Ag2F8Tc [C2/m] by HSE06 → calculated gap of one spin 3.97 eV
RhTeY [F-43m] by HSE06 → calculated band gap 0.9 eV
C14H12FNO2 [Pc] by r²SCAN+rVV10 shifted to the HSE06 gap → calculated onset above band gap 0.04 eV, onset of direct absorption at 10 per μm 3.66 eV, direct absorption at 589 nm 0.00 per μm
Au2CaSn7 [I4/mmm] by BLYP → energy of formation -0.1 eV per atom
AsCu3S4 [P-43m] by r2SCAN → lattice constant a 5.261 Å, density 4.491 g/cm³, mean distance to the nearest neighbour 2.274 Å, mean distance from S to its 4 nearest neighbours 2.278 Å [measured: AsCu3S4 (enargite, Pmn21): density = 4.45 g/cm³]
GaIn2P3Y6 [C2/m] by r²SCAN-L → density of states within about 0.4 eV of the Fermi level 0.470 states/eV per atom
TlAg2SrF8 [P2/m] by r2SCAN → Curie temperature 30 K, mean field temperature 96 K, Curie Weiss temperature 96 K, magnon bandwidth 198 meV
AgFe2SbTe4 [Aem2], under biaxial strain of +2.4% in the (001) plane by PBEsol → density of states within about 0.4 eV of the Fermi level 0.800 states/eV per atom, spin polarisation near the Fermi level 4.44 %, largest spin moment on one atom 2.704 μB, energy relative to the unstrained cell 3.938 meV/atom, mean in-plane stress, positive in tension 0.873 GPa
CeMg2P2 [P-3m1] by r2SCAN → net moment 0.0 μB per atom
AlCuSSe [Pc], P1 ordering, 50% unlike pairs by SevenNet-l3i5+D3(BJ) (machine-learned potential) → energy of formation -0.7 eV per atom
Ge4S3Te [Amm2] by SCAN (remark: doubtful: the gap is so narrow that the bands may be inverted) → hole mass (harmonic mean over directions) 0.240 m_e
Br5Cs2Rb3 [C2/m], native Cs interstitial (Cs_i) by DD-RSH-CAM → transition level above valence band (+1/0) 7.20 eV, transition level below conduction band (+1/0) 0.21 eV
Mg2NbPd9 [P4/mmm] by r2SCAN → interband ε2 (3 eV) 16, interband ε2 (5 eV) 5.6
Ca2Ge4NiRh3 [P-4m2] by r2SCAN → plasma frequency 3.80 eV, rms Fermi velocity 4.15 ×10⁵ m/s, resistivity times mean free path 15.3 ×10⁻¹⁶ Ω m², lowest plasma frequency 2.16 eV, highest plasma frequency 4.40 eV, resistivity times mean free path along best axis 11.6 ×10⁻¹⁶ Ω m²
Ba2Mg5In3 [Ibam] by r2SCAN → resistivity times mean free path along worst axis 39.8 ×10⁻¹⁶ Ω m²
F6InTiZn [C2/c] by r²SCAN+U shifted to the HSE06 gap → refractive index at 589 nm (at 12° from c) 1.62, refractive index at 589 nm (at 12° from a) 1.63, refractive index at 589 nm (along b) 1.64